First-principles data

| compound | space group | case | measured | method | remark | calculated band gap [eV] |
|---|---|---|---|---|---|---|
| PdScSi | - | (11-20)-cut slab, film thickness ~11 Å, plane indexed on the ordered lattice | - | HSEsol | - | 0.00 |
| Sb3O4Br | P4/mmm | - | - | DFT (r2SCAN) | - | 0.94 |
| strontium trisulfide (SrS3) | Aea2 | - | - | hybrid DFT (HSE06) | - | 2.02 |
| Rh2PtTi4 | R-3m | - | - | DFT (r2SCAN) | - | 0.00 |
| GdNaSe2 | R-3m | - | - | BLYP+U | - | 1.79 |
| Ge5STe4 | Imm2 | - | - | hybrid DFT (HSE06) | - | 0.63 |
| RuCeH5 | Immm | - | - | hybrid DFT (HSE06) | - | 1.30 |
| C19H17Cl2PPd | P-1 | - | - | r2SCAN+rVV10 | - | 2.38 |
| Pb2Y5O12 | C2/m | - | - | DFT (PBEsol) | - | 0.00 |
| C12H12Ag2N8Zn | P-421c | - | - | hybrid DFT (HSE06) | - | 4.97 |
| BiXeF9 | P-1 | - | - | hybrid DFT (HSE06) | - | 3.86 |
| RbPoS3 | P-1 | - | - | hybrid DFT (HSE06) | - | 1.60 |
| Se | Cmme | - | Se (trigonal, P3121): band gap = 1.87 eV | r2SCAN+D3(BJ) | - | 0.75 |
| ReNbZr2S8 | Imm2 | - | - | rVV10 | - | 0.00 |
| CuAg2Li3 | Amm2 | under biaxial strain of -2% in the (001) plane | - | hybrid DFT (HSE06) | - | 0.00 |
| ReO3-type HfCaF6 | - | - | - | PBEsol0+SOC | - | 10.35 |
| InCs2SbI6 | R-3 | - | - | r2SCAN+rVV10 | - | 0.00 |
| SnPbTe2 | P-1 | C2/m ordering | - | B1WC | - | 0.80 |
| SnAg4Sb | C2/m | - | - | hybrid DFT (HSE06) | - | 0.00 |
| magnesium cyanamide (MgCN2) | P63/mmc | -2.4% strain applied along the [1-100] axis | - | B3LYP | - | 5.26 |
| MoVTa3 | C2/m | - | - | DFT (r2SCAN) | - | 0.00 |
| PtPd3Y4 | P4/mmm | - | - | DFT (r2SCAN) | - | 0.00 |
| ZrTi2SSe5 | P3m1 | - | - | hybrid DFT (HSE06) | doubtful | 0.36 |
| GaSiO3 | P21 | - | - | hybrid DFT (HSE06) | - | 1.37 |